When Zr3Ge2SiN8 (R3m) is calculated with GGA-PBEsol, the cell volume (hexagonal axes) is 485.6 Å³ and the number of atoms in the cell is 42. We ran vdW-DF-C09 on Ir1 O2 (P4<sub>2</sub>/mnm) and found that its cell volume is 63.37 Å³, its number of formula units Z is 2 and its volume per atom is 10.56 Å³. When Al2 Te5 (C2/m) is calculated with r2SCAN+D3(BJ), the cell volume (14 atoms) is 455.1 Å³. When Cd2SeTe (Pmc21) is calculated with GGA-PBEsol, the cell volume is 248.4 Å³, the number of formula units Z is 2 and the volume per atom is 31.04 Å³. We ran r²SCAN on C5 Hf2 Nb1 Ti2 (Imm2) and found that its cell volume (20 atoms) is 226.3 Å³. When B6 Bi1 Cd1 Hf4 (P3m1) is calculated with GGA-PBEsol, the cell volume is 158.9 Å³ and the number of formula units Z is 1. When Pt1 Y2 Zn1 (P4/mmm) is calculated with HISS, the cell volume is 87.48 Å³, the number of atoms in the cell is 4 and the volume per atom is 21.87 Å³. When Ba2 O5 Tl2 (Ima2) is calculated with HSE, the cell volume is 650.6 Å³ and the number of atoms in the cell is 36.